- HfPtS4 in No. 164: LDA cell volume 114.7 Å³, number of formula units Z 1
- Ga2InO6Sc in No. 8: PBEsol cell volume 232.1 Å³, number of atoms in the cell 20
- BaAl2S2Se2 in Cccm: WC cell volume (Z = 4) 744.6 Å³, volume per atom 26.59 Å³
- CdMgSeTe in No. 9: r2SCAN+rVV10 cell volume (16 atoms) 486.1 Å³
- Na6OS8Si3 in No. 14: HSE06+D3 cell volume (Z = 4) 1466 Å³
- BeGa2Se4 in I-4: r2SCAN+rVV10 cell volume 308.3 Å³, number of atoms in the cell 14, volume per atom 22.02 Å³
- NiIn5 in P4/mmm: PBEsol cell volume (Z = 1) 131.7 Å³
- 2H-LiSe2Ta: optB88-vdW cell volume 146.8 Å³, number of formula units Z 2
- BiBrCaMg in No. 166: rVV10 cell volume (hexagonal axes, 24 atoms) 741.3 Å³
- Bi2Te5 in C2/m: LDA cell volume 488.0 Å³, number of formula units Z 2, volume per atom 34.86 Å³
- Fe4Mn5O12 in No. 2: r2SCAN+U cell volume (Z = 2) 468.3 Å³
- Mo7Nb8O32W in No. 42: r2SCAN+U cell volume 2294 Å³, number of atoms in the cell 192
- CaZn in No. 221: PET-OMat-S (machine-learned potential) cell volume 50.13 Å³, number of formula units Z 1
- MgSn2Sb2 in R-3m: r2SCAN+rVV10 cell volume (hexagonal axes) 419.4 Å³, number of atoms in the cell 15
- Au3BiS4 in No. 12: PET-OMAD-S (machine-learned potential) cell volume (Z = 2) 325.2 Å³
- AgCd3Pt4 in No. 139: PET-OMAD-S (machine-learned potential) cell volume (16 atoms) 262.5 Å³